DFT results

Compound	Symmetry	Theory	Hydrostatic bulk modulus [GPa]
AlFe$_{4}$Ge	C2/m	r2SCAN, under hydrostatic pressure	151